Compound & Space group & Theory & Result \\
\hline
trigonal Tl3NiMn2F9 (thallium nickel manganese fluoride) & P-3m1 & r²SCAN+U & effective mass of electrons in the (001) plane 0.65 m0; me* along c 0.84 m0 \\
Sr3P2 & P-3m1 & r²SCAN+rVV10 & effective mass of electrons in the (001) plane 0.53 m0; me* along c 0.47 m0 \\
C14H15ClN2 & P21 & r²SCAN+rVV10 & electron m* (∥ b) 4.4 m0; me* along c 28 m0 \\
triclinic Tl2GaCrCl6 (thallium gallium chromium chloride) & P-1 & r²SCAN+U+rVV10 & electron effective mass at 7° from [1−10] 1.9 m0; electron effective mass at 6° from [110] 3.9 m0; conduction-band effective mass normal to the (001) plane 35 m0 \\
RbBF4 & Pnma & DFT-r2SCAN & electron m* (∥ b) 0.56 m0; me* along c 0.58 m0; effective electron mass in the a direction 0.59 m0 \\
monoclinic Hf2ON2 & C2/m & DFT-r2SCAN & electron m* (∥ b) 1.2 m0; effective electron mass in the a direction 1.3 m0; conduction-band effective mass normal to the (001) plane 6.7 m0 \\
triclinic C8H34Al2N6O16P4 & P-1 & r²SCAN+rVV10 & electron effective mass in a direction tilted 21 degrees from the c axis 0.97 m0; me* at 18° from b 1.1 m0; electron effective mass m* along a direction tilted 19° from the reciprocal axis a* 2.5 m0 \\
KNa2AuO2 & Pnnm & DFT-r2SCAN & me* along c 1.4 m0; effective electron mass in the a direction 1.4 m0; electron m* (∥ b) 1.9 m0 \\
monoclinic SnGaBrCl2 & P21/m & r²SCAN+rVV10 & electron m* (∥ b) 0.48 m0; effective mass of electrons normal to the (100) plane 0.57 m0; me* along c 1.9 m0 \\
monoclinic Na2Ti9O19 (sodium titanium oxide) & C2/m & DFT-r2SCAN & electron m* (∥ b) 0.72 m0; electron effective mass me* at 20° from a 11 m0; conduction-band effective mass at 20° from the normal to the (001) plane 26 m0 \\
monoclinic RbCsSiSe3 & C2/m & r²SCAN+rVV10 & electron effective mass at 21° from [101] 0.74 m0; electron m* (∥ b) 1.1 m0; [10−1]-direction electron mass 3.0 m0 \\
monoclinic Pt(NH3)4Cl2·4NH3 & P21/c & r²SCAN+rVV10 & conduction-band effective mass at 7° from the normal to the (001) plane 0.50 m0; electron m* (∥ b) 0.56 m0; electron effective mass me* at 7° from a 0.60 m0 \\
triclinic Li2KSiF8 & P-1 & DFT-r2SCAN & me* at 6° from b 4.5 m0; electron effective mass me* at 5° from a 18 m0 \\
SrLaCuTeSe2 & Cmcm & r²SCAN+rVV10 & effective electron mass in the a direction 0.40 m0; me* along c 1.0 m0; electron m* (∥ b) 1.5 m0 \\
Ca2GaGeN & P21/m & DFT-r2SCAN & electron m* (∥ b) 0.46 m0; electron effective mass at 4° from [101] 0.55 m0; electron effective mass at 8° from [10−1] 2.2 m0 \\
orthorhombic GaAsO3 & Pcca & DFT-r2SCAN & effective electron mass in the a direction 0.38 m0; me* along c 0.59 m0; electron m* (∥ b) 0.80 m0 \\
monoclinic C20H19Br & Pc & r²SCAN+rVV10 & electron effective mass m* along a direction tilted 14° from the reciprocal axis a* 1.9 m0; electron m* (∥ b) 4.4 m0; electron effective mass in a direction tilted 14 degrees from the c axis 6.0 m0 \\
monoclinic C12H15N3O7S & P21 & r²SCAN+rVV10 & electron effective mass me* at 2° from a 2.8 m0; conduction-band effective mass at 2° from the normal to the (001) plane 31 m0 \\
triclinic KCaCo2Cl8 (potassium calcium cobalt chloride) & P-1 & r²SCAN+U+rVV10 & electron effective mass at 18° from [01−1] 8.3 m0; electron effective mass at 18° from [111] 13 m0; electron effective mass me* at 15° from a 23 m0 \\
triclinic C4H14MnN8O6 & P-1 & r²SCAN+rVV10 & electron effective mass at 16° from [1−10] 2.6 m0; electron effective mass at 20° from [110] 14 m0; electron effective mass in a direction tilted 5 degrees from the c axis 23 m0 \\
Sr3Al2MoO9 & P-3m1 & DFT-r2SCAN & effective mass of electrons in the (001) plane 1.2 m0; me* along c 2.9 m0 \\
tetragonal Cs3Mg2H7 (cesium magnesium hydride) & I4/mmm & DFT-r2SCAN & effective mass of electrons in the (001) plane 0.51 m0; me* along c 19 m0 \\
triclinic Co2Mn3FeP6O24 & P1 & r²SCAN+U & electron effective mass at 3° from [101] 0.79 m0; electron effective mass at 3° from [10−1] 1.0 m0 \\
tetragonal PbCsI2Cl & P4/mmm & r²SCAN+rVV10 & effective mass of electrons in the (001) plane 0.14 m0; me* along c 1.1 m0 \\
trigonal HfGeCl6 & P-31c & r²SCAN+rVV10 & effective mass of electrons in the (001) plane 11 m0; me* along c 35 m0 \\
orthorhombic AgYBaTe2Se & Cmcm & r²SCAN+rVV10 & effective electron mass in the a direction 0.33 m0; electron m* (∥ b) 0.69 m0; me* along c 0.89 m0 \\
RbBaInP2 & C2/m & r²SCAN+rVV10 & electron m* (∥ b) 0.18 m0; electron effective mass m* along a direction tilted 12° from the reciprocal axis a* 0.23 m0; electron effective mass in a direction tilted 12 degrees from the c axis 0.35 m0 \\